## Cs2NiAtO6 (C2/m)
r²SCAN+U results
principal component of the electric field gradient at the cesium site: 6.17 ×10²¹ V/m²
EFG asymmetry parameter η at the Cs site: 0.17
size of the Cs NMR quadrupolar coupling CQ: 0.512 MHz
maximum cesium nuclear quadrupole resonance (NQR) frequency: 0.109 MHz
principal component of the electric field gradient at the nickel site: -4.09 ×10²¹ V/m²
EFG asymmetry parameter η at the Ni site: 0.81

## Te₆Tl₃TmY₂ (C2/m)
r²SCAN+rVV10 shifted to the HSE06 gap results
refractive index along the b axis at 589 nm: 3.43
real part of the refractive index for E ∥ a at 589 nm: 3.43
refractive index along c* at a wavelength of 589 nm: 3.52